crystal & space group & case & functional & remark & result & lab value \\
\hline
Ge$_{2}$SeS & Cm, monoclinic & - & mBEEF & doubtful: it includes the strain energy of another functional's geometry & excess enthalpy over a mechanical mixture of R$\bar{3}$m GeSe and R$\bar{3}$m GeS 0.999 meV/atom & - \\
alpha-Sn & Fd$\bar{3}$m, cubic & $\mathrm{Cr_{Sn}}$, 1/32 substitution & PBEsol & - & electronic density of states near the Fermi level (within about 0.4 eV) 0.213 states/eV per atom; maximum local spin moment 3.329 μ_B & - \\
Ti$_{6}$Sn$_{2}$O & P$\bar{3}$m1, trigonal & (0001) face, outermost layer O, subsurface Sn & r2SCAN & - & workfunction 4.30 eV & - \\
spinel Zr$_{3}$N$_{4}$ & - & - & HSE06 & - & calculated minimum direct band gap 1.78 eV; calculated SOC-corrected band gap 1.59 eV & Zr3N4 (cubic (c-Zr3N4), I-43d): band gap = 1.6 eV; Zr3N4 (cubic Th3P4 type, I-43d): band gap = 1.6 eV (direct; spectroscopy combined with theory, soft X-ray spectroscopy) \\